Calculated properties

1. NbPd2Au (space group Pmmn, #59): DFT (r2SCAN) average net Bader charge per Nb atom 1.53 e, average net Bader charge per Pd atom -0.42 e, average net Bader charge per Au atom -0.69 e
2. NaBi2Sb3O11 (space group Pn-3, #201): DFT (r2SCAN) average net Bader charge per Na atom 0.89 e, average net Bader charge per Bi atom 1.99 e, average net Bader charge per Sb atom 3.08 e, average net Bader charge per O atom -1.28 e
3. YPSe (space group Pnma, #62): DFT (r2SCAN) average net Bader charge per Y atom 1.89 e, average net Bader charge per P atom -0.62 e, average net Bader charge per Se atom -1.26 e
4. AgHg2InSe4 (space group Cm): r2SCAN+rVV10 average net Bader charge per Ag atom 0.32 e, average net Bader charge per Hg atom 0.42 e, average net Bader charge per In atom 1.13 e, average net Bader charge per Se atom -0.58 e
5. Ag2F3 (space group R-3c, #167): DFT (r2SCAN) average net Bader charge per Ag atom 1.03 e, average net Bader charge per F atom -0.69 e
6. AgSnSe2 (space group R-3m): DFT (r2SCAN) average net Bader charge per Ag atom 0.39 e, average net Bader charge per Sn atom 1.07 e, average net Bader charge per Se atom -0.73 e
7. ordered Ba0.5Sr0.5CaIn (space group P-3m1, #164): DFT (r2SCAN) average net Bader charge per Ba atom 1.03 e, average net Bader charge per Sr atom 1.17 e, average net Bader charge per Ca atom 1.23 e, average net Bader charge per In atom -2.33 e
8. CsNaTiSe3 (space group Cmcm, #63): r2SCAN+rVV10 average net Bader charge per Cs atom 0.81 e, average net Bader charge per Na atom 0.85 e, average net Bader charge per Ti atom 1.72 e, average net Bader charge per Se atom -1.12 e
9. YGaO3 (space group C2/c, #15): DFT (r2SCAN) average net Bader charge per Y atom 2.26 e, average net Bader charge per Ga atom 1.92 e, average net Bader charge per O atom -1.39 e
10. ordered Ba1.5Sr0.5Au (space group C2/m, #12): r2SCAN+rVV10 average net Bader charge per Ba atom 0.87 e, average net Bader charge per Sr atom 0.88 e, average net Bader charge per Au atom -1.75 e
11. Ba2Cu3O4F2 (space group I4/mmm, #139): r2SCAN+U average net Bader charge per Ba atom 1.63 e, average net Bader charge per Cu atom 1.13 e, average net Bader charge per O atom -1.23 e, average net Bader charge per F atom -0.87 e
12. Cu2C4N2H4SI2 (space group P-1, #2): r2SCAN+rVV10 average net Bader charge per Cu atom 0.45 e, average net Bader charge per C atom 0.45 e, average net Bader charge per N atom -1.30 e, average net Bader charge per H atom 0.22 e, average net Bader charge per S atom -0.05 e, average net Bader charge per I atom -0.47 e
13. AgAlO2 (space group Pna21): DFT (r2SCAN) average net Bader charge per Ag atom 0.61 e, average net Bader charge per Al atom 2.57 e, average net Bader charge per O atom -1.59 e
14. La4CoRu (space group P2_1/c, #14): DFT (r2SCAN) average net Bader charge per La atom 0.92 e, average net Bader charge per Co atom -1.71 e, average net Bader charge per Ru atom -1.98 e
15. Co4As3S5 (space group R3, #146): DFT (r2SCAN) average net Bader charge per Co atom 0.51 e, average net Bader charge per As atom 0.19 e, average net Bader charge per S atom -0.52 e
16. GaRhO4 (space group P2_1/c, #14): DFT (r2SCAN) average net Bader charge per Ga atom 2.04 e, average net Bader charge per Rh atom 1.86 e, average net Bader charge per O atom -0.97 e